Task: estimate the r2SCAN result for Al5MgLa6 in Cmmm, orthorhombic.
Answer: ⟨V_Bader⟩(La) 26.3 Å^3, ⟨V_Bader⟩(Mg) 19.5 Å^3 and ⟨V_Bader⟩(Al) 32.4 Å^3

Task: estimate the r2SCAN+rVV10 result for MgHgI2 in R-3m.
Answer: ⟨V_Bader⟩(Mg) 6.4 Å^3, ⟨V_Bader⟩(Hg) 50.8 Å^3 and ⟨V_Bader⟩(I) 48.4 Å^3

Q: What does r2SCAN+rVV10 give for kesterite SnZnAg2Te4?
A: The ⟨V_Bader⟩(Ag) is 25.2 Å^3, the ⟨V_Bader⟩(Zn) is 17.1 Å^3, the ⟨V_Bader⟩(Sn) is 26.3 Å^3 and the ⟨V_Bader⟩(Te) is 39.7 Å^3.

Task: estimate the r2SCAN result for covellite CuS in P6_3/mmc, hexagonal.
Answer: ⟨V_Bader⟩(Cu) 13.2 Å^3 and ⟨V_Bader⟩(S) 20.3 Å^3

Q: What does r2SCAN+U give for Mn3OF5 in P1, triclinic?
A: The ⟨V_Bader⟩(Mn) is 9.4 Å^3, the ⟨V_Bader⟩(O) is 14.3 Å^3 and the ⟨V_Bader⟩(F) is 13.6 Å^3.

Q: What does r2SCAN give for Ga4Pd3IrY2 in P-4m2, tetragonal?
A: The ⟨V_Bader⟩(Y) is 15.9 Å^3, the ⟨V_Bader⟩(Ir) is 23.1 Å^3, the ⟨V_Bader⟩(Pd) is 21.8 Å^3 and the ⟨V_Bader⟩(Ga) is 15.3 Å^3.

Task: estimate the r2SCAN result for Ga3RhTi4 in P4/mmm, tetragonal.
Answer: ⟨V_Bader⟩(Ti) 11.3 Å^3, ⟨V_Bader⟩(Rh) 21.2 Å^3 and ⟨V_Bader⟩(Ga) 19.0 Å^3

Task: estimate the r2SCAN result for SrNiIrZn in R3m.
Answer: ⟨V_Bader⟩(Sr) 20.1 Å^3, ⟨V_Bader⟩(Ni) 16.3 Å^3, ⟨V_Bader⟩(Ir) 28.3 Å^3 and ⟨V_Bader⟩(Zn) 16.2 Å^3

Task: estimate the r2SCAN+rVV10 result for C8H13NO7 in P-1, triclinic.
Answer: ⟨V_Bader⟩(C) 7.4 Å^3, ⟨V_Bader⟩(H) 4.1 Å^3, ⟨V_Bader⟩(O) 15.7 Å^3 and ⟨V_Bader⟩(N) 11.8 Å^3

Task: estimate the r2SCAN result for La2MnIr2 in Immm.
Answer: ⟨V_Bader⟩(La) 21.6 Å^3, ⟨V_Bader⟩(Mn) 16.1 Å^3 and ⟨V_Bader⟩(Ir) 25.9 Å^3

Q: What does r2SCAN give for Ga4Al5 in Cmmm?
A: The ⟨V_Bader⟩(Ga) is 19.6 Å^3 and the ⟨V_Bader⟩(Al) is 14.8 Å^3.

Q: What does r2SCAN give for NiFe2Ti3 in P4/mmm, tetragonal?
A: The ⟨V_Bader⟩(Ti) is 10.0 Å^3, the ⟨V_Bader⟩(Fe) is 16.5 Å^3 and the ⟨V_Bader⟩(Ni) is 16.7 Å^3.